| Compound | Symmetry | Method | Small-sphere absorption in water over the 400–700 nm range [μm²/μm³] | Small-sphere absorption in water over the 700–1350 nm range [μm²/μm³] |
|---|---|---|---|---|
| Cu1 In3 Sn1 | C2/m | DFT (r2SCAN) | 6.8 | 1.6 |